KCuSnTe3 [P21/m, #11] was studied in r²SCAN+rVV10, where its electrons per atom (filled shells, Sn 5p) equals 2.2, its electrons per atom (filled shells, Te 5s) equals 1.8, its band centre from the Fermi level (filled shells, Te 5s) equals -11.13 eV, its electrons per atom (filled shells, Te 5p) equals 4.6 and its band centre from the Fermi level (filled shells, Te 5p) equals -2.51 eV.
Within DFT-HSE06, neutral interstitial Mo in ordered W0.25Mo0.75Se2 [Imm2, #44] (24-atom simulation cell, with respect to the elemental phases) (remark: doubtful: it includes the strain energy of another functional's geometry) is found to have a formation energy of 3.45 eV.
Within DFT-r2SCAN, the 119Sn Mössbauer resonance in stannite Cu2CoSnS4 is found to have an isomer shift against CaSnO3 or SnO2 (Sn) of 1.71 mm/s, a quadrupole splitting (Sn) of -0.14 mm/s, a field gradient Vzz (Sn) of 1.71 ×10²¹ V/m² and a field gradient's asymmetry (Sn) of 0.06.
ZnInGaSe3S [P1, #1] was studied in DFT-r2SCAN (remark: signs depend on the cell's orientation), where its second-harmonic coefficient (d33) equals -1.43 pm/V, its second-harmonic coefficient (d23) equals 1.26 pm/V, its second-harmonic coefficient (d22) equals 0.53 pm/V and its second-harmonic coefficient (d16) equals 0.14 pm/V.
Ag2PbZrF8 [Pmmm, #47] was studied in DFT-r2SCAN, where its calculated band gap equals 3.32 eV.
Mg(0001) on MgF2(101) (rutile structure) was studied in r²SCAN+rVV10 with HSE06 band edges, where its electron barrier equals 2.09 eV.
Y8S3 [R-3m, #166] was studied in DFT-PBEsol, where its volume equals 26.0 Å³/atom.
Within DFT-r2SCAN, a neutral Si-site vacancy in Ti3Si [P42/n, #86] (μ_Si at the Si-rich limit) is found to have a unrelaxed formation energy of 3.92 eV and a change of net moment of 1.2 μB.
Within DFT-r2SCAN, DyNiZn [P-62m, #189] is found to have a nearest neighbours (Ni–Zn) of 2.50 Å and a nearest neighbours (Dy–Ni) of 2.81 Å.
CuCoCrF6 [P-31c, #163] was studied in DFT-HSE06, where its calculated band gap equals 2.42 eV.
Within r²SCAN shifted to the HSE06 gap, Sr2SiS8O28 [P21/c, #14] is found to have an onset of direct absorption at 1 per μm of 8.42 eV, a calculated onset above band gap of 1.22 eV, an onset of direct absorption at 10 per μm of 8.97 eV, a direct absorption at 589 nm of 0.00 per μm and an efficiency of an ideal solar cell 0.5 μm thick by direct absorption of 0.0 %.
Within BEEF-vdW, ordered Mg0.5Cd0.5SiP2 [I-4, #82] is found to have a formation energy of -0.33 eV/atom.
VNi4Ge [C2/m, #12] was studied in DFT-r2SCAN, where its bulk modulus equals 219 GPa.
FeCu2Al4 [R-3m, #166] was studied in DFT-r2SCAN, where its net magnetic moment equals 0.00 μB/atom.
Within HSE06 with r²SCAN's spin-orbit shift, 1L-MoSi2N4/1L-Mo0.5W0.5Se2 is found to have a calculated lower sheet's gap of 1.759 eV and a calculated upper sheet's gap of 2.396 eV.
Within r²SCAN+D3(BJ), ordered Zr0.5Ti0.5Te2 [P2/m, #10] (-3% uniaxial deformation along [001]) is found to have a lowest optical phonon at the zone centre (negative if imaginary) of 80.44 cm⁻¹.
LaHfSe3 [C2/m, #12] was studied in r²SCAN+rVV10, where its states at the Fermi level per eV per atom of its element (La 5d) equals 0.35, its states at the Fermi level per eV per atom of its element (La 4f) equals 0.077, its states at the Fermi level per eV per atom of its element (Hf 5d) equals 1.02 and its states at the Fermi level per eV per atom of its element (Se 4p) equals 0.070.
Within r²SCAN+U, CoFeF4 [Pnc2, #30] is found to have an energy above hull of 21 meV/atom and a density of 4.44 g/cm³.
Within DFT-HSE06, KFeOS [Cmcm, #63] is found to have a calculated least direct gap of 3.03 eV.
Cs2AlBS4 [Fddd] was studied in r²SCAN+rVV10, where its calculated least direct gap equals 3.62 eV.
Hole carriers in antiperovskite Ni3InN was studied in r²SCAN+SOC (remark: The undoped crystal's own electrons and holes change the coefficient by 10 μV/K or more up to 10²¹ per cm³ at 300 K, up to 10²¹ at 600 K and up to 10²¹ at 900 K, and the second set's often at heavier doping and lower temperature too. Those values hang on the overlap, and on giving electrons and holes the same relaxation time. r2SCAN can close a real gap. HSE06 gives these bands no gap), where its Seebeck coefficient at 600 K (doping 1e+18 per cm³) equals 13 μV/K, its Seebeck coefficient at 600 K (doping 1e+19 per cm³) equals 13 μV/K, its Seebeck coefficient at 600 K (doping 1e+20 per cm³) equals 13 μV/K and its Seebeck coefficient at 600 K (doping 1e+21 per cm³) equals 15 μV/K.
Within DFT-r2SCAN, P4ON6 [Pnnm, #58] is found to have a highest polar longitudinal frequency of 1498 cm-1.
Within DFT-HSE06, the (100) MgTi2O2(PO4)2 surface [P21/c, #14] (top layer a half layer of Mg, then O, from the bulk band edges) is found to have a surface electron affinity of 4.42 eV.
BaFe(BO3)2 [P-1, #2] was studied in r²SCAN+U, where its bulk modulus equals 96 GPa.